Q: What does r2SCAN with HSE06 band edges give for substitutional Br (Br(C)) in cubic diamond (carbon) (at the chemical potential limit most favorable to the defect)?
A: The formation energy with Fermi level at valence band top (charge +3) is 14.89 eV, the formation energy with Fermi level at valence band top (charge +2) is 15.27 eV, the formation energy with Fermi level at valence band top (charge +1) is 16.87 eV, the formation energy with Fermi level at valence band top (charge 0) is 19.92 eV, the formation energy with Fermi level at valence band top (charge -1) is 24.03 eV and the formation energy with Fermi level at valence band top (charge -2) is 29.38 eV.

Q: What does r²SCAN give for the (1 1 0) face of TaTi3N (Pm-3m) (top layer a half layer of Ti, then TiTaN)?
A: The tensile surface stress averaged over directions is 1.3 N/m.

Task: estimate the r²SCAN result for Ti2HfN2 (Immm).
Answer: volume 12 Å³ per atom

Task: estimate the HSE result for C11H10Cl4N2Pd (P-1).
Answer: theoretical least direct gap 3.65 eV and theoretical band gap with spin-orbit coupling 3.52 eV

Q: What does GW (G0W0@HSE06) give for Pt2Se3S (P-3m1)?
A: The quasiparticle weight at valence top is 0.77 and the quasiparticle weight at conduction bottom is 0.78.

Task: estimate the r²SCAN result for MgSr6Ba2 (P-6m2).
Answer: states at the Fermi level 0.60 per eV per atom

Task: estimate the r2SCAN+rVV10 result for CsAu3Se2 (P-3m1).
Answer: hole mass (in the ab plane) 0.47 m_e and hole mass (along c) 1.1 m_e

Task: estimate the r²SCAN result for SnPd3Sr4 (Pmm2).
Answer: unscreened plasma energy of free electrons 2.81 eV, least unscreened plasma energy over polarisations 1.56 eV, lowest plasmon 6.68 eV, sunlight absorbed by an opaque piece 50 %, daylight through a 10 nm film 40 % and width of hyperbolic range 0.00 eV

Task: estimate the r²SCAN result for NbHf2Sb (P4/mmm).
Answer: lowest optical phonon at the zone centre (negative if imaginary) 99.00 cm⁻¹

Task: estimate the r²SCAN result for TbLi3As2 (P-3m1).
Answer: field gradient Vzz (As) 0.85 ×10²¹ V/m², field gradient's asymmetry (As) 0.00, quadrupole coupling size (As) 6.38 MHz and highest NQR line (As) 3.19 MHz

Task: estimate the r2SCAN with HSE06 band edges result for a vacancy on the Zr sublattice (V(Zr)) in Ti7Zr5O24 (Pc) (Wyckoff site 2a, (x, y, z) = (0.78, 0.25, 0.72), atomic chemical potentials minimizing the defect formation energy).
Answer: formation energy with Fermi level at valence band top (charge -3) 11.55 eV and formation energy with Fermi level at valence band top (charge -4) 12.92 eV

Q: What does r2SCAN+rVV10 give for C28H18Br4CoF2N2O2 (C2)?
A: The site moments (N) is 0.03 μB, the site moments (Co) is 2.42 μB and the site moments (O) is 0.05 μB.

Task: estimate the r²SCAN result for AlNi on amorphous HfO2 (remark: a learned potential made the glass).
Answer: work function of the parted electrode 4.250 eV and unrelaxed work of separation 2.146 J/m²

Task: estimate the PET-OMat-S (machine-learned potential) result for Pb2Zn3SiP6 (C2).
Answer: lowest optical phonon at the zone centre (negative if imaginary) 58.83 cm⁻¹

Task: estimate the r²SCAN result for a S-for-O substitution adjacent to a Zr-for-Hf substitution (S(O)–Zr(Hf)) in monoclinic hafnia (P21/c) (remark: S_O–Zr_Hf(+6) has rearranged away from the named sites; S_O–Zr_Hf(+6) may not be converged; the host may rearrange around S_O(+6); S_O(+6) may not be converged).
Answer: binding energy (positive if they attract) (S_O(+6) + Zr_Hf(0) → S_O–Zr_Hf(+6)) -0.13 eV

Task: estimate the r²SCAN result for Ba2MgB2O6 (R-3m).
Answer: electrons per atom (filled shells, Ba 5p) 5.9, band centre from the valence band top (filled shells, Ba 5p) -10.67 eV, electrons per atom (filled shells, B 2p) 1.1, band centre from the valence band top (filled shells, B 2p) -4.17 eV, electrons per atom (filled shells, O 2p) 5.2 and band centre from the valence band top (filled shells, O 2p) -2.51 eV